Simulation summary

| Formula | Symmetry | System | Functional | Work function [eV] |
|---|---|---|---|---|
| NbWMo2B4 | Amm2 | (102) surface, ending in Mo over 2 B and Nb | r2SCAN meta-GGA | 4.49 |